{"formula": "B₃P₂N", "sg": "P3m1", "xc": "PET-OMat-S (machine-learned potential)", "unit-cell volume (Z = 2) [Å³]": 117.3}
{"formula": "VWN₂", "sg": "Pmm2", "xc": "PBE+rVV10L", "unit cell volume [Å³]": 37.93, "number of atoms in the cell": 4}
{"formula": "ZrTiSi₂", "sg": "Pmc2₁", "xc": "DFT (PBE)", "volume of the unit cell [Å³]": 131.5, "number of formula units Z": 2, "volume per atom [Å³]": 16.44}
{"formula": "Rh₆ZnAgGa₄", "sg": "I4/mmm", "xc": "BEEF-vdW", "volume of the unit cell [Å³]": 348.0, "number of formula units Z": 2}
{"formula": "Sr₂Sc₂O₅", "sg": "C2/m", "xc": "AM05", "unit cell volume [Å³]": 266.1, "number of formula units Z": 2}
{"formula": "Zr₂Ga", "sg": "I4/mcm", "xc": "LAK", "unit cell volume (12 atoms) [Å³]": 255.6, "volume per atom [Å³]": 21.30}
{"formula": "K2LiBi", "sg": "Cmcm", "xc": "MS0", "unit cell volume [Å³]": 597.6, "number of formula units Z": 4, "volume per atom [Å³]": 37.35}
{"formula": "Be3CoO4", "sg": "I-42m", "xc": "r2SCAN+U", "conventional cell volume (Z = 2) [Å³]": 127.7}
{"formula": "Co₅PtAl₈", "sg": "P2/m", "xc": "PET-OMat-S (machine-learned potential)", "unit cell volume [Å³]": 187.7, "number of atoms in the cell": 14}
{"formula": "cubic spinel monocalcium ferrite", "xc": "r2SCAN+U", "cell volume V (56 atoms) [Å³]": 683.2, "volume per atom [Å³]": 12.20}
{"formula": "rocksalt strontium monosulfide", "sg": "Fm3̄m", "xc": "SevenNet-l3i5+D3(BJ) (machine-learned potential)", "conventional cell volume [Å³]": 214.9, "number of atoms in the cell": 8, "volume per atom [Å³]": 26.86}
{"formula": "V6WMn", "sg": "P4/mmm", "xc": "hybrid DFT (HSE06)", "cell volume [Å³]": 103.7, "number of atoms in the cell": 8, "volume per atom [Å³]": 12.96}